With r2SCAN+SOC, we obtain for C$_{26}$H$_{38}$Cl$_{2}$N$_{2}$O$_{4}$Ru$_{2}$ (space group No. 2) a valence-band spin-splitting energy of 0.00 meV, a k-linear spin-splitting coefficient of the valence band of 0.00 eV Å, a magnitude of the conduction-band spin splitting of 0.00 meV and a conduction-band spin-splitting coefficient α of 0.00 eV Å.

With r2SCAN+SOC, we obtain for LuSAt (space group Pmmn) a valence-band spin-splitting energy of 0.00 meV, a k-linear spin-splitting coefficient of the valence band of 0.00 eV Å, a magnitude of the conduction-band spin splitting of 0.00 meV and a conduction-band spin-splitting coefficient α of 0.00 eV Å.

Calculations on Tl$_{2}$PtU$_{3}$O$_{12}$ (space group No. 166) with r2SCAN+SOC yield a valence-band spin-splitting energy of 0.00 meV, a k-linear spin-splitting coefficient of the valence band of 0.00 eV Å, a magnitude of the conduction-band spin splitting of 0.00 meV and a conduction-band spin-splitting coefficient α of 0.00 eV Å.

With r2SCAN+SOC, we obtain for Na$_{2}$ThGeSe$_{4}$ (space group No. 10) a valence-band spin-splitting energy of 0.00 meV, a k-linear spin-splitting coefficient of the valence band of 0.00 eV Å, a magnitude of the conduction-band spin splitting of 0.00 meV and a conduction-band spin-splitting coefficient α of 0.00 eV Å.

With r2SCAN+SOC, we obtain for Pb$_{2}$CdS$_{3}$ (space group No. 44) a valence-band spin-splitting energy of 1 meV, a magnitude of the conduction-band spin splitting of 0.00 meV and a conduction-band spin-splitting coefficient α of 0.12 eV Å.

With r2SCAN+SOC, we obtain for CsHg$_{5}$Cl$_{11}$ (space group No. 12) a valence-band spin-splitting energy of 0.00 meV, a k-linear spin-splitting coefficient of the valence band of 0.00 eV Å, a magnitude of the conduction-band spin splitting of 0.00 meV and a conduction-band spin-splitting coefficient α of 0.00 eV Å.

With r2SCAN+SOC, we obtain for Sr$_{2}$AuP (space group No. 160) a valence-band spin-splitting energy of 0.00 meV, a magnitude of the conduction-band spin splitting of 58 meV and a conduction-band spin-splitting coefficient α of 0.57 eV Å.

Calculations on C18H14OS2 (space group P-1) with r2SCAN+SOC yield a valence-band spin-splitting energy of 0.00 meV, a k-linear spin-splitting coefficient of the valence band of 0.00 eV Å, a magnitude of the conduction-band spin splitting of 0.00 meV and a conduction-band spin-splitting coefficient α of 0.00 eV Å.

Calculations on V$_{2}$O$_{5}$ (space group No. 43) with r2SCAN+SOC yield a valence-band spin-splitting energy of 0.00 meV and a magnitude of the conduction-band spin splitting of 5 meV.

With r2SCAN+SOC, we obtain for LiGaMo$_{2}$O$_{8}$ (space group No. 2) a valence-band spin-splitting energy of 0.00 meV, a k-linear spin-splitting coefficient of the valence band of 0.00 eV Å, a magnitude of the conduction-band spin splitting of 0.00 meV and a conduction-band spin-splitting coefficient α of 0.00 eV Å.

Calculations on orthorhombic TaCoSr$_4$O$_8$ (space group Cmmm) with r2SCAN+SOC yield a valence-band spin-splitting energy of 0.00 meV, a k-linear spin-splitting coefficient of the valence band of 0.00 eV Å, a magnitude of the conduction-band spin splitting of 0.00 meV and a conduction-band spin-splitting coefficient α of 0.00 eV Å.

Calculations on Na$_{3}$VO$_{3}$Se (space group No. 161) with r2SCAN+SOC yield a valence-band spin-splitting energy of 0.00 meV and a magnitude of the conduction-band spin splitting of 0.00 meV.